Simulation summary

Within DFT-LDA, InGaPSb (space group P3m1) is found to have a unit cell volume of 318.4 Å³ and a number of formula units Z of 3.
Ba2IrH5 (space group Pmn21) was studied in DFT (r2SCAN), where its unit cell volume (16 atoms) equals 263.5 Å³ and its volume per atom equals 16.47 Å³.
LiNbO3-type lithium tantalate was studied in PET-MAD-S 1.6 (machine-learned potential), where its unit cell volume (hexagonal axes) equals 314.1 Å³ and its number of formula units Z equals 6.
Within PET-OMat-S (machine-learned potential), TiNb2Ga (space group P4/mmm) is found to have a unit cell volume (4 atoms) of 68.42 Å³ and a volume per atom of 17.10 Å³.
Ti3SnO8 (space group Immm) was studied in MACE-MPA-0+D3(BJ) (machine-learned potential), where its unit cell volume equals 263.2 Å³ and its number of atoms in the cell equals 24.
Within DFT (r2SCAN), PrCrGe3 (space group P63/mmc) is found to have a unit cell volume (Z = 2) of 195.3 Å³.
YbNi2P2 (space group Fmmm) was studied in GAM, where its unit cell volume equals 262.2 Å³ and its number of formula units Z equals 4.
Within r²SCAN+rVV10, Ca3MgTe4 (space group P4/mmm) is found to have a unit cell volume (8 atoms) of 244.7 Å³.
BST50 (BaSrTi2O6) (space group Cm) was studied in DFT (PBEsol), where its unit cell volume (20 atoms) equals 246.5 Å³.
Within r²SCAN+U, Mn23SbO48 (space group Cmmm) is found to have a unit cell volume of 1354 Å³ and a number of atoms in the cell of 144.
ZrSnS4 (space group Pmc21) was studied in HSE06+D3, where its unit cell volume (12 atoms) equals 283.9 Å³.
Within r²SCAN+rVV10, ZrMo2S6 (space group Cm) is found to have a unit cell volume of 347.5 Å³ and a number of atoms in the cell of 18.